First-principles data

PET-OMat-S (machine-learned potential) gives MoCr2Ge (space group Ama2) a volume of the conventional unit cell of 210.8 Å³ and a number of atoms in the cell of 16.
DFT (r2SCAN) predicts that Pd₂PtSb₃ (space group P6₃22, no. 182) has a unit cell volume of 248.4 Å³ and a number of atoms in the cell of 12.